When an orthorhombic AsGeSe(010) slab [#17] is calculated with RPBE, the energy of oxygen adsorption with the revised Perdew–Burke–Ernzerhof (RPBE) functional is 1.66 eV, the ΔE_CO* (RPBE) is -0.02 eV and the ΔE(*O) − ΔE(*CO) (GGA-RPBE) is 1.68 eV.
We ran RPBE on a tetragonal ordered Mg0.25Zn0.75Te(102) slab [#121] (remark: relaxed again to a volume 9% larger than its try's) and found that its energy of oxygen adsorption with the revised Perdew–Burke–Ernzerhof (RPBE) functional is 1.26 eV, its energy of sulfur adsorption with the revised Perdew–Burke–Ernzerhof (RPBE) functional is 0.36 eV and its oxygen adsorption energy minus sulfur adsorption energy calculated with the RPBE functional is 0.896 eV.